Simulation summary

When P14 Sr3 (P2<sub>1</sub>/c) is calculated with r2SCAN, the V/N is 23.8 Å³ per atom.